DFT results

Crystal & Space group & Functional & Result \\
\hline
Ca$_{3}$AsSb & Pmm2 & GGA-PBE & cell volume 183.4 Å³; number of formula units Z 1; volume per atom 36.68 Å³ \\
cubic perovskite rubidium tantalate & - & r²SCAN & cell volume V (Z = 1) 65.60 Å³; volume per atom 13.12 Å³ \\
InGa5AsP2Sb3 & Cm & GGA-PBE & volume of the unit cell (Z = 2) 640.1 Å³ \\
CdHgTe$_{2}$ & P3m1 & TPSS & volume of the unit cell 145.7 Å³; number of formula units Z 1 \\
magnesium tin nitride & Pna2$_{1}$ & r²SCAN & cell volume 222.7 Å³; number of formula units Z 4; volume per atom 13.92 Å³ \\
ScRhIn5 & P4/mmm & r²SCAN & volume of the unit cell 152.4 Å³; number of atoms in the cell 7 \\
SrMgZnGa$_{2}$ & I$\bar{4}$m2 & r²SCAN & volume of the unit cell 219.0 Å³; number of formula units Z 2; volume per atom 21.90 Å³ \\
Rb$_{2}$Ba$_{2}$HfNb$_{2}$O$_{10}$ & Cmcm & r²SCAN & cell volume V (68 atoms) 1045 Å³ \\
TiWCN & Amm2 & SevenNet-0 (machine-learned potential) & unit cell volume 166.6 Å³; number of atoms in the cell 16 \\
Na$_{3}$Si$_{3}$N$_{5}$ & P$\bar{1}$ & r²SCAN & conventional cell volume (22 atoms) 260.7 Å³ \\
Na3V4B10F2 & R-3m & r²SCAN & unit cell volume (hexagonal axes) 513.6 Å³; number of atoms in the cell 57; volume per atom 9.010 Å³ \\
O3-sodium titanium disulfide & - & optB88-vdW & cell volume (hexagonal axes, 12 atoms) 219.9 Å³ \\